Calculated properties

C4 Hf1 Nb2 Sc1 in R-3m by r2SCAN -> density 8.04 g/cm³, energy above competing phases -3 meV/atom, states at Fermi level 0.22 per eV per atom
Si0.51P0.26Li0.23Ox glass by r²SCAN+rVV10 (remark: a learned potential made the glass) -> density 2.310 g/cm³, Young's modulus 52.964 GPa, mean coordination of the cations 3.914, mean bond length 1.672 Å, formation energy -2.701 eV/atom